DFT results

formula & symmetry & method & result & experiment \\
\hline
Sr2 Te3 & P$\bar{1}$ & the RPA on formation and cohesion (on r²SCAN's orbitals) & RPA cohesive energy 3.44 eV/atom; ACFDT-RPA formation energy -1.49 eV/atom & - \\
rock-salt tin selenide & - & the RPA on formation and cohesion (on r²SCAN's orbitals) & RPA cohesive energy 3.27 eV/atom & SnSe (Pnma): cohesive energy 619 kJ/mol, or 3.21 eV per atom (heats of formation) \\
C4 Ta1 Ti3 & Pm$\bar{3}$m & the RPA on formation and cohesion (on r²SCAN's orbitals) & RPA cohesive energy 7.20 eV/atom & - \\
Ca(N3)2 & Fddd & the RPA on formation and cohesion (on r²SCAN's orbitals) & RPA cohesive energy 4.31 eV/atom; ACFDT-RPA formation energy 0.00 eV/atom & formation enthalpy 0.0217 eV/atom (298 K) \\
ordered PbHf$_{0.5}$Zr$_{0.5}$O$_3$ & R3 & the RPA on formation and cohesion (on r²SCAN's orbitals) & RPA cohesive energy 6.03 eV/atom & - \\
Pb1 Ru4 Sc5 & P4/mmm & the RPA on formation and cohesion (on r²SCAN's orbitals) & RPA cohesive energy 5.41 eV/atom; ACFDT-RPA formation energy -0.51 eV/atom & - \\